{"formula": "RhRu2", "sg": "Cmcm, #63", "xc": "DFT-PBEsol", "conventional cell volume (12 atoms) [Å³]": 160.3, "volume per atom [Å³]": 13.35}
{"formula": "SrCaRuCuO6", "sg": "R3", "xc": "DFT-PBEsol", "conventional cell volume (hexagonal axes) [Å³]": 347.3, "number of formula units Z": 3}
{"formula": "WNb2ReSe8", "sg": "Pmm2, #25", "xc": "rVV10", "conventional cell volume (12 atoms) [Å³]": 262.6}
{"formula": "PbPdTi", "sg": "F-43m, #216", "xc": "DFT (LDA)", "conventional cell volume (12 atoms) [Å³]": 234.8, "volume per atom [Å³]": 19.56}
{"formula": "CoSn4", "sg": "Ccce", "xc": "DFT-HSE06", "conventional cell volume (Z = 4) [Å³]": 434.5}
{"formula": "Sn3ZrS7Te", "sg": "P3m1, #156", "xc": "r2SCAN+rVV10", "conventional cell volume (12 atoms) [Å³]": 290.1, "volume per atom [Å³]": 24.17}
{"formula": "AlCaTeBr3", "sg": "P3m1, #156", "xc": "r2SCAN+D3", "conventional cell volume (Z = 1) [Å³]": 195.7}
{"formula": "Os3AcTl2O12", "sg": "R-3m, #166", "xc": "DFT-r2SCAN", "conventional cell volume (hexagonal axes) [Å³]": 764.6, "number of formula units Z": 3, "volume per atom [Å³]": 14.16}